Simulation summary

Cu3Ba3Si2 in R-3m, no. 166 by r2SCAN meta-GGA -> second-order elastic constant C11 71.3 GPa, second-order elastic constant C12 27.2 GPa, second-order elastic constant C13 32.5 GPa, second-order elastic constant C33 84.9 GPa, second-order elastic constant C44 26.1 GPa, second-order elastic constant C14 -16.2 GPa
Rh3CoAs4 in Pm, no. 6 by r2SCAN meta-GGA -> second-order elastic constant C44 69.6 GPa, second-order elastic constant C55 84.7 GPa, second-order elastic constant C66 74.8 GPa, second-order elastic constant C15 -1.4 GPa, second-order elastic constant C25 -4.3 GPa, second-order elastic constant C35 2.2 GPa
Y6As2PTe3 in C2/m, no. 12 by r2SCAN+rVV10 -> second-order elastic constant C46 -9.6 GPa
C16H20CaO12P2 in P-1, no. 2 by r2SCAN+rVV10 -> second-order elastic constant C44 10.3 GPa, second-order elastic constant C55 16.9 GPa, second-order elastic constant C66 11.3 GPa, second-order elastic constant C14 0.0 GPa, second-order elastic constant C15 -13.9 GPa, second-order elastic constant C16 -1.8 GPa
RhCoMn2Ti2Si2 in P-4m2, no. 115 by r2SCAN meta-GGA -> second-order elastic constant C11 426 GPa, second-order elastic constant C12 151 GPa, second-order elastic constant C13 138 GPa, second-order elastic constant C33 443 GPa, second-order elastic constant C44 138 GPa, second-order elastic constant C66 153 GPa
Ga5Zn6Ag in Pmmm, no. 47 by r2SCAN meta-GGA (remark: elastically unstable) -> second-order elastic constant C11 104 GPa, second-order elastic constant C12 58.8 GPa, second-order elastic constant C13 42.7 GPa, second-order elastic constant C22 149 GPa, second-order elastic constant C23 51.3 GPa, second-order elastic constant C33 110 GPa
GeS2O6 in P21/c, no. 14 by r2SCAN meta-GGA -> second-order elastic constant C11 184 GPa, second-order elastic constant C12 39.3 GPa, second-order elastic constant C13 29.0 GPa, second-order elastic constant C22 36.3 GPa, second-order elastic constant C23 34.2 GPa, second-order elastic constant C33 76.8 GPa
CsPH2 in Imm2 by r2SCAN+rVV10 (remark: elastically unstable) -> second-order elastic constant C11 15.3 GPa, second-order elastic constant C12 12.3 GPa, second-order elastic constant C13 1.1 GPa, second-order elastic constant C22 26.2 GPa, second-order elastic constant C23 2.7 GPa, second-order elastic constant C33 31.7 GPa
Zn5Pd4Nb in P4/mmm, no. 123 by r2SCAN meta-GGA -> second-order elastic constant C11 238 GPa, second-order elastic constant C12 100 GPa, second-order elastic constant C13 150 GPa, second-order elastic constant C33 166 GPa, second-order elastic constant C44 94.4 GPa, second-order elastic constant C66 53.1 GPa
Sn2AlGaCa3 in Imm2, no. 44 by r2SCAN meta-GGA -> second-order elastic constant C44 18.6 GPa, second-order elastic constant C55 33.4 GPa, second-order elastic constant C66 32.3 GPa
ScInIrO6 in P-31c by r2SCAN meta-GGA -> second-order elastic constant C11 298 GPa, second-order elastic constant C12 142 GPa, second-order elastic constant C13 122 GPa, second-order elastic constant C33 187 GPa, second-order elastic constant C44 77.1 GPa, second-order elastic constant C15 -5.0 GPa
PrIr2B2 in Fddd by r2SCAN meta-GGA -> second-order elastic constant C11 240 GPa, second-order elastic constant C12 157 GPa, second-order elastic constant C13 199 GPa, second-order elastic constant C22 343 GPa, second-order elastic constant C23 133 GPa, second-order elastic constant C33 262 GPa